Computed values

According to r2SCAN+rVV10, the (0001) face of C18Sr [P-62m] (top layer a half layer of Sr, then 6 C) has a surface energy of 0.7 J/m2.
At the r2SCAN+rVV10 level, the (001) face of sodium hydroxide [P21/m] (top layer H, then O) shows a surface energy of 0.2 J/m2.
According to r2SCAN+rVV10, the (001) face of MgS2V [P4/mmm] has a surface energy of 0.8 J/m2.
According to DFT (r2SCAN), the (011) face of post-perovskite calcium stannate (top layer O, then O and O) has a surface energy of 1.3 J/m2.